compound  symmetry  case  functional  theoretical E_gap [eV]
Y4Ru3In  P4/mmm  in the Sc4Ru3In lattice  HSE06 hybrid DFT  0.00